We ran derived from the RPA on formation and cohesion (on r2SCAN's orbitals) on RaCoF6 [R-3m] and found that its RPA-calculated energy of formation per atom of fluorine is -3.51 eV.